| Formula | Symmetry | Case | Functional | Remark | Result | experiment |
|---|---|---|---|---|---|---|
| Tl3YNp2Te6 | C2/m, #12 | - | r2SCAN+rVV10 | - | electron effective mass m* 0.72 m_e | - |
| ZrAu2 | I4/mmm, #139 | - | r2SCAN meta-GGA | - | number of electrons in occupied 4d states per Zr atom 3.1; occupied Zr 4d band center relative to the Fermi level -3.07 eV; number of electrons in occupied 5d states per Au atom 9.6; occupied Au 5d band center relative to the Fermi level -5.52 eV | - |
| SrAg4In2Al | R-3m, #166 | - | r2SCAN meta-GGA | - | Sr 4d PDOS at EF (states/eV/Sr atom) 0.60; Ag 4d PDOS at EF (states/eV/Ag atom) 0.043; In 5s PDOS at EF (states/eV/In atom) 0.057; In 5p PDOS at EF (states/eV/In atom) 0.44; Al 3p PDOS at EF (states/eV/Al atom) 0.29 | - |
| bismuth(III) fluoride | Cmcm, #63 | - | HSE06 hybrid DFT | - | computed minimum direct band gap 6.40 eV; computed Eg (with SOC) 5.52 eV; computed smallest direct gap including spin–orbit coupling (SOC) 5.52 eV | - |
| kagome FeSn | P6/mmm | (0001) surface, ending in half a plane of Sn over Fe3Sn | r2SCAN meta-GGA | - | specific surface energy 1.04 J m⁻² | - |
| I4/mcm Hf2Si(101) on P42/nmc HfO2(001) | - | - | r2SCAN+rVV10 | - | smallest cross-interface atomic separation 2.00 Å; interface dipole -1.01 eV | - |
| Sr2Pd6GaSn | C2/m, #12 | - | r2SCAN meta-GGA | - | Sr-site Vzz 0.71 ×10²¹ V/m²; asymmetry parameter of the electric field gradient at Sr 0.86; absolute value of eQV_zz/h at the strontium nucleus 5.23 MHz; highest nuclear quadrupole resonance frequency of strontium 0.816 MHz; Ga-site Vzz -13.0 ×10²¹ V/m²; asymmetry parameter of the electric field gradient at Ga 0.04 | - |
| Ti2V4C3S3 | C2/c | - | HSE06 hybrid DFT | - | maximum absolute local magnetic moment on V (atomic-sphere integration) 1.25 Bohr magnetons | - |
| TiRhGa3 | Pm-3m, #221 | - | r2SCAN meta-GGA | - | net magnetic moment μ 0.00 μB per atom | - |
| vanadium trioxide | P1, #1 | - | HSE06 hybrid DFT | - | maximum absolute local magnetic moment on V (atomic-sphere integration) 1.54 Bohr magnetons | V2O3 (monoclinic, C2/c): ordered moment 1.2 μB (for V, neutron diffraction) |
| AgZnSeH | R-3m, #166 | with the lattice vectors of NaZnSeH | HSE06 hybrid DFT | - | mean NN distance 2.146 Å; average distance from the Ag site to its 6 nearest neighbors 2.720 Å | - |
| BaMgCdGa2 | F222 | - | r2SCAN meta-GGA | - | mean atomic volume 25.3 A^3/atom | - |
| LiScGeO4 | Pnma | (121) surface | r2SCAN+U | - | specific surface energy 1.17 J m⁻² | - |
| FeSeS | Pmn21, #31 | (101) surface, terminated by Se over Fe, from the bulk band edges | r2SCAN meta-GGA | - | VBM depth below vacuum 5.02 eV | - |
| Ba3Pt2Sb3 | Cmcm, #63 | - | r2SCAN+rVV10 | - | number of electrons in occupied 5p states per Sb atom 4.1; occupied Sb 5p band center relative to the Fermi level -2.45 eV | - |
| TmAcWO6 | P312, #149 | Gd-for-Ac substitution (Gd_Ac) | r2SCAN with HSE06 band edges | further charges may be stable; 4f levels left out | donor level (+/0) below Ec 3.68 eV | - |
| C(0001) [P63/mmc]/BaNiF6(11-20) [R-3m] interface | - | - | r2SCAN+rVV10 | - | smallest cross-interface atomic separation 2.68 Å; interface dipole -3.08 eV | - |
| guanajuatite (bismuth triselenide) | - | T = 300 K | r2SCAN+rVV10 | - | median free path ℓ of the phonons that carry heat 15 nm; median speed of heat-carrying phonons 1.3 km s⁻¹; median phonon lifetime (heat-carrying modes) 11 ps | - |
| Mg8SeTe7 | Pmm2 | - | SCAN | - | mean atomic volume 32.5 A^3/atom | - |
| Ti3Fe2Zn | P4/mmm, #123 | - | r2SCAN meta-GGA | - | G 67.9 GPa; modulus of elasticity 171 GPa; Poisson ratio 0.26; density 6.32 g cm⁻³; B 119 GPa; universal anisotropy index (5G_V/GR + KV/KR − 6) 0.03 | - |
| Na3MoO4F | Pnma, #62 | - | r2SCAN meta-GGA | - | m*_DOS (electrons) 13 m_e; effective density of states in the conduction band at room temperature 1.2e+21 cm⁻³; energy separation to the next conduction band 0.00 eV; hole effective mass 5.4 m_e; hole DOS mass mdh 9.1 m_e; NV (300 K) 6.8e+20 cm⁻³ | - |
| ZrAlC2 | P4/mmm, #123 | - | r2SCAN-L | - | mean density of states in a window of roughly ±0.2 eV centred on EF 0.622 states/eV per atom; avg. Fermi velocity vF 4.437 10⁵ m/s | - |
| tungsten digermanide | I4/mmm, #139 | As-for-Ge substitution (As_Ge), 1/18 substitution | r2SCAN meta-GGA | - | substitution energy 0.28 eV | - |
| Ag4InGa4 | P42/nmc, #137 | - | r2SCAN meta-GGA | - | ε′(633 nm) -20; imaginary relative permittivity (2nk) at 633 nm 26 | - |